Simulation summary

We ran DFT (r2SCAN) on an Au-for-Ti substitution in TiO glass (atomic ratio Ti:O = 33.3:66.7) (averaged over sites, EF = E_VBM, chemical potentials from fcc Au and ω-phase Ti) (remark: the same calculation in HSE06 failed its lab check; a learned potential made the glass) and found that its E_form for charge state 0 is 11.03 eV, its E_form for charge state -1 is 11.62 eV, its E_form for charge state -2 is 13.78 eV and its E_form for charge state -3 is 15.39 eV.
When K4Ge(P2S6)2 [C2/c] (on the r2SCAN+rVV10 structure) is calculated with HLE17, the calculated bandgap is 2.32 eV. In the lab, K4Ge(P2S6)2 (monoclinic) shows a band gap of 3.0 eV (single crystal).
We ran DFT (r2SCAN) on Eu2SF2 [P-3m1] and found that its hole eff. mass (ab plane) is 21 m_e.
When monoclinic Nb6C5 is calculated with DFT (r2SCAN), the pressure derivative of the highest mode frequency is 1.5 cm-1/GPa, the Gruneisen parameter of the highest phonon mode is 0.54, the lowest Grüneisen parameter among modes from 50 cm-1 upward is 0.54 and the bulk modulus is 248 GPa.
We ran DFT (r2SCAN) on La6Gd2O11 [P6_3/mmc] and found that its average volume per atom is 17.4 Å³/atom.
When K2Ni(C4O2S2)2·2H2O [P21/c] is calculated with r2SCAN+rVV10, the closest H–O contact distance is 0.97 Å, the closest C–O contact distance is 1.22 Å, the nearest-neighbour spacing d(C–C) is 1.40 Å, the closest C–S contact distance is 1.68 Å, the closest Ni–S contact distance is 2.19 Å and the closest K–O contact distance is 2.64 Å.
When Sr2ZnBi5 [I4mm] is calculated with r2SCAN+rVV10, the bare intraband plasma frequency ħω_p is 5.28 eV, the minimum Drude plasma frequency over polarization directions is 4.12 eV, the lowest plasmon energy is 12.41 eV, the plasmonic FOM (−Re ε/Im ε) at 633 nm is 1.1, the solar absorptivity of the opaque material is 27 % and the visible light transmittance of a 10 nm film is 32 %.
When In2Ga4O9 [P-3c1] is calculated with perturbation theory (r2SCAN), the ε_inf specified in the AMSET settings is 4.2.